We ran r2SCAN meta-GGA on Ba4InSi (space group P-1) and found that its magnetisation is 0.001 T and its spin polarisation at Fermi level is 85 %.